First-principles data

YCoC in #63 | r2SCAN | unit cell volume 188.6 Å³ | number of atoms in the cell 12 | volume per atom 15.72 Å³
CoGe2 in #64 | r2SCAN | cell volume V (24 atoms) 338.9 Å³ | volume per atom 14.12 Å³
TiRuIr6 in #123 | HSE06 | unit cell volume 111.8 Å³ | number of formula units Z 1
CaB4 in #62 | r2SCANh | unit cell volume (Z = 4) 196.4 Å³
Mn3As2 in #72 | r2SCAN+rVV10 | unit cell volume (20 atoms) 407.0 Å³
In3AlNSb3 in #38 | PET-OMAD-S (machine-learned potential) | volume of the conventional unit cell 441.7 Å³ | number of formula units Z 2
cubic SrRuO3 in Pm-3m | PBE (remark: doubtful) | unit cell volume 63.60 Å³ | number of formula units Z 1 | volume per atom 12.72 Å³
TaNb3Ni2Si4 in #8 | HSE06 | cell volume 279.7 Å³ | number of formula units Z 2
Ni2AuAgIn4 in #10 | BEEF-vdW | cell volume V (Z = 1) 170.4 Å³
MgHgS2 in #115 | r2SCAN+rVV10 | volume of the unit cell (4 atoms) 85.16 Å³
Fr3As in P63/mmc | PBEsol | unit cell volume 395.9 Å³ | number of formula units Z 2
B19 MoRh in Pmma | AM05 | unit cell volume 56.72 Å³ | number of atoms in the cell 4
CoNi2CuSn4 in P3m1 | PBEsol | cell volume V (Z = 1) 136.1 Å³
U2Zr in P6/mmm | r2SCAN | unit cell volume 61.58 Å³ | number of atoms in the cell 3
VWPd4 in #123 | r2SCAN | unit cell volume 88.86 Å³ | number of formula units Z 1
Ba4Se3Cl2 in #166 | r2SCAN | conventional cell volume (hexagonal axes, 27 atoms) 958.2 Å³
Y3InN4 in #47 | PBEsol | unit cell volume (Z = 1) 111.3 Å³
cubic BaRuO3 | PBEsol | unit cell volume (5 atoms) 62.62 Å³
Mg3ZnO4 in #221 | PBE | unit cell volume (8 atoms) 78.00 Å³ | volume per atom 9.750 Å³
Sc2HfPd3Ge3 in #38 | PBEsol | unit cell volume 299.5 Å³ | number of atoms in the cell 18
K3NbO8 in #121 | vdW-DF-cx | unit-cell volume 362.4 Å³ | number of formula units Z 2 | volume per atom 15.10 Å³
Li4SiO4 in #63 | PBEsol | unit cell volume (36 atoms) 323.0 Å³ | volume per atom 8.972 Å³
Mg3Pt2Ag in #123 | SevenNet-l3i5 (machine-learned potential) | cell volume 100.8 Å³ | number of formula units Z 1
BiMn2VO7 in #8 | PBE | unit cell volume (Z = 2) 276.8 Å³
C3H5P3O8 in #36 | HSE06+D3(BJ) | unit cell volume (Z = 4) 757.5 Å³
LaPd2Sb2 in #129 | PET-OMAD-S (machine-learned potential) (remark: doubtful: it relaxed to a cell whose proportions differ from the given one's by over 8%) | unit cell volume (10 atoms) 222.7 Å³ | volume per atom 22.27 Å³
NbVO3(OH) in Cc | r2SCAN+rVV10 | cell volume V (28 atoms) 278.6 Å³
ScIn in #123 | r2SCAN | cell volume V (2 atoms) 44.54 Å³ | volume per atom 22.27 Å³
ZnPbAsSb in Cc | r2SCAN | unit cell volume (Z = 4) 474.9 Å³ | volume per atom 29.68 Å³
GeSi3C3Sn in #160 | PBEsol | unit-cell volume (hexagonal axes, Z = 3) 332.3 Å³
Ag4Mg2F9 in #15 | r2SCAN | unit-cell volume (Z = 4) 832.8 Å³ | volume per atom 13.88 Å³
NbW2S4 in #12 | HSE06 | unit-cell volume 229.1 Å³ | number of formula units Z 2